First-principles data

PBEsol, harmonic run on CuLa4 (I4/m, No. 87) finished: ω_upper/ω_lower for the first phonon band gap (PBEsol, 1 if none) = 1, zero-point vibrational energy calculated with PBEsol = 12.7 meV atom⁻¹, PBEsol vibrational entropy S_vib at 298 K = 276.0 J/(mol K)
PBEsol, harmonic run on cubic ZnKF3, element: F finished: ω_upper/ω_lower for the first phonon band gap (PBEsol, 1 if none) = 1.07, zero-point vibrational energy calculated with PBEsol = 37.9 meV atom⁻¹, PBEsol vibrational entropy S_vib at 298 K = 152.0 J/(mol K), mean vibration frequency ⟨ω⟩ of fluorine atoms with the PBEsol functional = 235.2 cm⁻¹, F-sublattice mean force constant with the PBEsol functional = 80 N/m, 1D u_rms (F, 0 K, PBEsol) = 0.0724 Å
PBEsol, harmonic run on Rh2ScTmTe2 (P-4m2, No. 115), element: Te finished: ω_upper/ω_lower for the first phonon band gap (PBEsol, 1 if none) = 1.09, zero-point vibrational energy calculated with PBEsol = 27.6 meV atom⁻¹, PBEsol vibrational entropy S_vib at 298 K = 213.0 J/(mol K), mean vibration frequency ⟨ω⟩ of tellurium atoms with the PBEsol functional = 138 cm⁻¹, Te-sublattice mean force constant with the PBEsol functional = 155 N/m, 1D u_rms (Te, 0 K, PBEsol) = 0.0328 Å
PBEsol, harmonic run on NiAs-type ScTe, element: Te finished: ω_upper/ω_lower for the first phonon band gap (PBEsol, 1 if none) = 1.12, zero-point vibrational energy calculated with PBEsol = 27.3 meV atom⁻¹, PBEsol vibrational entropy S_vib at 298 K = 73.4 J/(mol K), mean vibration frequency ⟨ω⟩ of tellurium atoms with the PBEsol functional = 114 cm⁻¹, Te-sublattice mean force constant with the PBEsol functional = 116 N/m, 1D u_rms (Te, 0 K, PBEsol) = 0.0375 Å
PBEsol, harmonic run on Zr7Sr2O16 (P-1, No. 2) finished: ω_upper/ω_lower for the first phonon band gap (PBEsol, 1 if none) = 1.02, zero-point vibrational energy calculated with PBEsol = 64.0 meV atom⁻¹, PBEsol vibrational entropy S_vib at 298 K = 480 J/(mol K)
PBEsol, harmonic run on Al4CoCe (Pmma, No. 51) finished: ω_upper/ω_lower for the first phonon band gap (PBEsol, 1 if none) = 1.19, zero-point vibrational energy calculated with PBEsol = 42.1 meV atom⁻¹, PBEsol vibrational entropy S_vib at 298 K = 159.0 J/(mol K)
PBEsol, harmonic run on VGdB4 (Pbam, No. 55) finished: ω_upper/ω_lower for the first phonon band gap (PBEsol, 1 if none) = 1.05, zero-point vibrational energy calculated with PBEsol = 88.8 meV atom⁻¹, PBEsol vibrational entropy S_vib at 298 K = 79.2 J/(mol K), ρc_v (PBEsol, harmonic, 298 K) = 2.705 MJ/(m³·K)
PBEsol, harmonic run on SmKO2 (P6_3/mmc, No. 194) finished: ω_upper/ω_lower for the first phonon band gap (PBEsol, 1 if none) = 1.03, zero-point vibrational energy calculated with PBEsol = 44.6 meV atom⁻¹, PBEsol vibrational entropy S_vib at 298 K = 106.8 J/(mol K)
PBEsol, harmonic run on Ni2CaO4 (Pnma, No. 62) finished: ω_upper/ω_lower for the first phonon band gap (PBEsol, 1 if none) = 1, zero-point vibrational energy calculated with PBEsol = 63.2 meV atom⁻¹, PBEsol vibrational entropy S_vib at 298 K = 123.2 J/(mol K), ρc_v (PBEsol, harmonic, 298 K) = 3.43 MJ/(m³·K)
PBEsol, harmonic run on cementite-type Pd3P finished: ω_upper/ω_lower for the first phonon band gap (PBEsol, 1 if none) = 1.3, zero-point vibrational energy calculated with PBEsol = 32.4 meV atom⁻¹, PBEsol vibrational entropy S_vib at 298 K = 138.8 J/(mol K)
PBEsol, harmonic run on ordered In0.875Al0.125As (F-43m, No. 216), element: In finished: ω_upper/ω_lower for the first phonon band gap (PBEsol, 1 if none) = 1.31, zero-point vibrational energy calculated with PBEsol = 28.3 meV atom⁻¹, PBEsol vibrational entropy S_vib at 298 K = 75.8 J/(mol K), mean vibration frequency ⟨ω⟩ of indium atoms with the PBEsol functional = 118 cm⁻¹, In-sublattice mean force constant with the PBEsol functional = 127 N/m, 1D u_rms (In, 0 K, PBEsol) = 0.0428 Å
PBEsol, harmonic run on In2Ir (Fddd, No. 70) finished: ω_upper/ω_lower for the first phonon band gap (PBEsol, 1 if none) = 1, zero-point vibrational energy calculated with PBEsol = 20.7 meV atom⁻¹, PBEsol vibrational entropy S_vib at 298 K = 129.6 J/(mol K)
PBEsol, harmonic run on InSc2Se (P6_3/mmc, No. 194) finished: ω_upper/ω_lower for the first phonon band gap (PBEsol, 1 if none) = 1.07, zero-point vibrational energy calculated with PBEsol = 30.2 meV atom⁻¹, PBEsol vibrational entropy S_vib at 298 K = 144.4 J/(mol K)
PBEsol, harmonic run on Fe2ThB2 (Fddd, No. 70) finished: ω_upper/ω_lower for the first phonon band gap (PBEsol, 1 if none) = 1.11, zero-point vibrational energy calculated with PBEsol = 61.9 meV atom⁻¹, PBEsol vibrational entropy S_vib at 298 K = 114.5 J/(mol K)
PBEsol, harmonic run on Ni5MnAs (P4/mmm, No. 123) finished: ω_upper/ω_lower for the first phonon band gap (PBEsol, 1 if none) = 1, zero-point vibrational energy calculated with PBEsol = 37.9 meV atom⁻¹, PBEsol vibrational entropy S_vib at 298 K = 196.0 J/(mol K), ρc_v (PBEsol, harmonic, 298 K) = 3.235 MJ/(m³·K)
PBEsol, harmonic run on cubic TaKO3 finished: ω_upper/ω_lower for the first phonon band gap (PBEsol, 1 if none) = 1.05, zero-point vibrational energy calculated with PBEsol = 58.1 meV atom⁻¹, PBEsol vibrational entropy S_vib at 298 K = 111.0 J/(mol K), octahedral tilt mode frequency (PBEsol, negative if imaginary) = 146 cm⁻¹
PBEsol, harmonic run on Na4Pd2O (P4/nmm) finished: ω_upper/ω_lower for the first phonon band gap (PBEsol, 1 if none) = 1, zero-point vibrational energy calculated with PBEsol = 32.3 meV atom⁻¹, PBEsol vibrational entropy S_vib at 298 K = 233.8 J/(mol K)
PBEsol, harmonic run on Nb3HfC4 (Pm-3m, No. 221) finished: ω_upper/ω_lower for the first phonon band gap (PBEsol, 1 if none) = 2.11, zero-point vibrational energy calculated with PBEsol = 71.0 meV atom⁻¹, PBEsol vibrational entropy S_vib at 298 K = 144.0 J/(mol K), ρc_v (PBEsol, harmonic, 298 K) = 2.708 MJ/(m³·K)
PBEsol, harmonic run on ThSi2-type YSi2 finished: ω_upper/ω_lower for the first phonon band gap (PBEsol, 1 if none) = 1, zero-point vibrational energy calculated with PBEsol = 40.8 meV atom⁻¹, PBEsol vibrational entropy S_vib at 298 K = 85.8 J/(mol K)
PBEsol, harmonic run on NiPd2Te2 (Ibam), element: Te finished: ω_upper/ω_lower for the first phonon band gap (PBEsol, 1 if none) = 1, zero-point vibrational energy calculated with PBEsol = 24.1 meV atom⁻¹, PBEsol vibrational entropy S_vib at 298 K = 198.0 J/(mol K), mean vibration frequency ⟨ω⟩ of tellurium atoms with the PBEsol functional = 127 cm⁻¹, Te-sublattice mean force constant with the PBEsol functional = 140 N/m, 1D u_rms (Te, 0 K, PBEsol) = 0.036 Å
PBEsol, harmonic run on BaAu2 (P6/mmm), element: Ba finished: ω_upper/ω_lower for the first phonon band gap (PBEsol, 1 if none) = 1, zero-point vibrational energy calculated with PBEsol = 13.4 meV atom⁻¹, PBEsol vibrational entropy S_vib at 298 K = 162.3 J/(mol K), mean vibration frequency ⟨ω⟩ of barium atoms with the PBEsol functional = 79 cm⁻¹, Ba-sublattice mean force constant with the PBEsol functional = 53 N/m, 1D u_rms (Ba, 0 K, PBEsol) = 0.0415 Å
PBEsol, harmonic run on Ni7GdO12 (Im-3, No. 204) finished: ω_upper/ω_lower for the first phonon band gap (PBEsol, 1 if none) = 1.02, zero-point vibrational energy calculated with PBEsol = 67.6 meV atom⁻¹, PBEsol vibrational entropy S_vib at 298 K = 362 J/(mol K)
PBEsol, harmonic run on InCd6Sr2 (P-3m1, No. 164), element: Sr finished: ω_upper/ω_lower for the first phonon band gap (PBEsol, 1 if none) = 1, zero-point vibrational energy calculated with PBEsol = 15.8 meV atom⁻¹, PBEsol vibrational entropy S_vib at 298 K = 448.2 J/(mol K), mean vibration frequency ⟨ω⟩ of strontium atoms with the PBEsol functional = 91 cm⁻¹, Sr-sublattice mean force constant with the PBEsol functional = 46 N/m, 1D u_rms (Sr, 0 K, PBEsol) = 0.049 Å
PBEsol, harmonic run on Nb2Mg2O7 (C2/m, No. 12) finished: ω_upper/ω_lower for the first phonon band gap (PBEsol, 1 if none) = 1.25, zero-point vibrational energy calculated with PBEsol = 67.6 meV atom⁻¹, PBEsol vibrational entropy S_vib at 298 K = 230 J/(mol K)